Simulation summary

DFT (r2SCAN) predicts that CaHf₂Rh₃ (space group P4/mmm, No. 123) has a magnitude of the Hf quadrupole coupling constant of 131 MHz and a highest nuclear quadrupole resonance frequency of hafnium of 28.0 MHz.
MS0 gives Y4AlGaSn4 (space group Pmmm) (1 + 1 superlattice) an electronic density of states near the Fermi level (within about 0.4 eV) of 0.457 states/eV per atom.
DFT (r2SCAN) gives BaMg₂CrH₈ (space group P3̄m1, No. 164) a closest Cr–H contact distance of 1.68 Å, a closest Mg–H contact distance of 1.91 Å and a closest Ba–H contact distance of 2.82 Å.
r²SCAN+rVV10 with HSE06 band edges predicts that Ba₂NF(101̄1) with a BaSnF₆(011̄2) overlayer has a ΔEv (film relative to the substrate) of -6.98 eV and a ΔEc (film relative to the substrate) of -1.06 eV.
hybrid DFT (HSE06) predicts that samarium replacing magnesium in kotoite-type magnesium orthoborate (Wyck. 4f, x/a = 0, y/b = 0.5, z/c = 0.19) (remark: 4f levels left out) has a (+/-) transition level above the valence band of 5.50 eV and a (+/-) transition level below the conduction band of 1.76 eV.
DFT (r2SCAN) gives AgPS₃ (space group C2/m, No. 12) an αe of 1.64, a binding energy of the electron polaron of 45 meV, a polaronic electron mass of 2.0 m0 and an average longitudinal optical (LO) phonon energy of 27 meV.
r²SCAN+rVV10 gives CsTl2U3Se8 (space group Cm) a formation enthalpy of -1.22 eV per atom.
DFT (r2SCAN) gives NaCO₂Cl (space group C2/m, No. 12) a ΔE_hull of 39 meV/atom, a cohesive energy (E_coh) of 4.75 eV per atom and a density of 1.85 g/cm³.
DFT (r2SCAN) predicts that W₃Al₄ (space group I4/mmm, No. 139) has a V/N of 15.3 Å3/atom.
r²SCAN+rVV10 predicts that BaSiAs₃ (space group P1, No. 1) has a mean Bader basin volume V_Bader of Ba of 28.8 Å^3, a mean Bader basin volume V_Bader of Si of 13.1 Å^3 and a mean Bader basin volume V_Bader of As of 31.8 Å^3.
DFT (r2SCAN) gives Ti5SbP2 (space group I4/mcm) a n(P 3p) per atom summed over filled states of 3.8 and an EF-referenced center of mass of the occupied P 3p partial DOS of -4.45 eV.
r²SCAN+rVV10 with HSE06 band edges predicts that TlCl(100) with a Bi₂GeO₅(100) overlayer has a ΔEv (film relative to the substrate) of -2.49 eV and a ΔEc (film relative to the substrate) of -1.23 eV.